First-principles data

BaCuGeF (P4/nmm), wavelength: 633, thickness: 10 by PBEsol, for the best-conducting or the mean polarisation -> first plasmon energy E<sub>p</sub> (best-conducting or mean polarisation) 1.33 eV
Mg3NiAl3Si2 (P-62m) by r2SCAN -> volume per atom 16.4 Å^3/atom
In2SbAs (P-4m2) by PET-OMAD-S (machine-learned potential) -> v<sub>t</sub> (polycrystal) 1.955 km/s, Debye temperature (elastic) 206.0 K
HfNbCN (P4/mmm) by PBE -> magnetization M 0.00 μB per atom
Pb<sub>2</sub>SnCd<sub>2</sub>Se<sub>5</sub> (R3m) by PBEsol -> E<sub>form</sub> -0.49 eV atom⁻¹
Li<sub>4</sub>PdBi<sub>5</sub> (P4/mmm) by r²SCAN+rVV10 -> density 8.51 g/cc, energy relative to competing phases 50 meV per atom, crystal binding energy relative to isolated atoms 2.72 eV atom⁻¹, electronic DOS g(E<sub>F</sub>) 0.34 per eV per atom
Ga<sub>2</sub>TeS<sub>2</sub> (Cc) by r²SCAN+rVV10 -> density 4.54 g/cc, crystal binding energy relative to isolated atoms 3.57 eV atom⁻¹
ScPt (Pnma) by r2SCAN -> density 10.77 g/cc, crystal binding energy relative to isolated atoms 6.16 eV atom⁻¹, electronic DOS g(E<sub>F</sub>) 0.56 per eV per atom
Mg<sub>3</sub>CdTe<sub>4</sub> (Cm) by PBEsol -> volume per atom 33.6 Å^3/atom
Sc3InAl2N6 (Cm) by SCAN -> calculated minimum direct band gap 2.635 eV
alpha-MgH<sub>2</sub>, -0.5% uniaxial strain along [110] by GW (G0W0 from PBE) -> calculated minimum direct band gap 6.703 eV
LiCrMoCl<sub>7</sub> (C2) by r2SCAN -> E<sub>form</sub> -1.50 eV atom⁻¹
GaAlBP<sub>3</sub> (P3m1) by PET-OMAD-S (machine-learned potential) -> G<sub>VRH</sub> 54.10 GPa, modulus of elasticity (Hill average) 136.9 GPa, c<sub>11</sub> 163.7 GPa, c<sub>12</sub> 56.40 GPa, c<sub>13</sub> 54.43 GPa, c<sub>33</sub> 224.6 GPa
perovskite CaZrS<sub>3</sub> by r²SCAN+rVV10 -> dn_avg/dP 10.96 10⁻³ per GPa, maximum stress-optic constant C 13 per TPa, maximum acousto-optic figure of merit M<sub>2</sub> for longitudinal waves 11.51 10⁻¹⁵ s³/kg, Brillouin figure (n⁷p²/ρv)_max 1036.4 10⁻⁹ m² s/kg
AlGa5As6 (Cm), (010) surface, 18.3 Å film by LDA -> surface electron affinity χ 4.36 eV
NiAs-type PdTe, +0.75% biaxial strain in the (0001) plane by r2SCAN -> electronic density of states near the Fermi level (within about 0.2 eV) 0.505 states/eV per atom, average Fermi velocity 5.798 10⁵ m/s, polarization-averaged intraband plasma energy 5.669 eV, in-plane Drude plasma frequency 5.153 eV, intraband plasma frequency ω<sub>p</sub> (E ∥ c) 6.580 eV, product of resistivity and electron mean free path, averaged over directions 10.19 10⁻¹⁶ Ω m²
K3Mn2Si2O8 (P2) by PBE -> E<sub>form</sub> -2.11 eV atom⁻¹
10^16.5 cm⁻³ Zn-doped CuGaS<sub>2</sub> from growth at 925 °C, Cu share 1 and anion share 1 by r²SCAN (remark: in holes, at the solubility limit) -> common logarithm of the doping limit per cubic centimetre 21.20
BaAl4 (I4/mmm) by PBEsol -> ρ(300 K) 23.9 micro-ohm cm
MgHgS<sub>2</sub> (P-4m2) by RPBE+SOC (remark: doubtful: it includes the strain energy of another functional's geometry) -> E<sub>form</sub> -0.65 eV atom⁻¹
delafossite CuAlO2 (R-3m), +1% biaxial strain in the (0001) plane by rigid-ion Morse (force field) -> wavenumber of the lowest-lying optical phonon at the Brillouin zone centre (negative if imaginary) -80.55 cm-1
OsTiSrKO₆ (F4̄3m, No. 216) by r²SCAN+rVV10 -> density 6.46 g/cc, energy relative to competing phases -2 meV per atom, crystal binding energy relative to isolated atoms 5.87 eV atom⁻¹, electronic DOS g(E<sub>F</sub>) 0.09 per eV per atom
rock-salt SrS, +0.5% uniaxial strain along [001] by PBEsol (remark: doubtful) -> electron band mass 0.40 m₀
Mg<sub>3</sub>Ga<sub>2</sub>N<sub>4</sub> (P-3m1) by r2SCAN -> E<sub>form</sub> -0.67 eV atom⁻¹